LiMgVF7 (C2) | r²SCAN+U | volume of the unit cell: 438.8 Å³ | number of formula units Z: 4
AcSBr (No. 61) | r²SCAN+rVV10 | conventional cell volume: 770.6 Å³ | number of atoms in the cell: 24
Hf2TiRh9 (No. 164) | GAM | cell volume V (12 atoms): 182.0 Å³
LiIrZnH6 (F-43m) | DFT-r2SCAN | unit cell volume (36 atoms): 274.3 Å³
SrRhSn (No. 129) | r²SCAN+rVV10 | volume of the unit cell (Z = 2): 152.5 Å³ | volume per atom: 25.41 Å³
B2 PdLi | DFT-HSE06 | unit cell volume (Z = 1): 26.34 Å³ | volume per atom: 13.17 Å³
La2Ir4Ga3Sb (P-4m2) | DFT-r2SCAN | conventional cell volume: 196.6 Å³ | number of atoms in the cell: 10 | volume per atom: 19.66 Å³
manganese disulphide (MnS2) (No. 58) | r²SCAN+rVV10 | unit cell volume: 111.0 Å³ | number of formula units Z: 2
quadruple perovskite YCr4Cu3O12 | DFT-PBEsol | cell volume V: 372.8 Å³ | number of atoms in the cell: 40 | volume per atom: 9.320 Å³
CsNaLiLaI6 (R3) | DFT-r2SCAN | unit cell volume (hexagonal axes): 1310 Å³ | number of formula units Z: 3
SnSi5 (No. 156) | GFN1-xTB (tight binding) | volume of the conventional unit cell: 140.5 Å³ | number of atoms in the cell: 6 | volume per atom: 23.41 Å³
Fe3Te (No. 164) | DFT-r2SCAN | cell volume (8 atoms): 140.2 Å³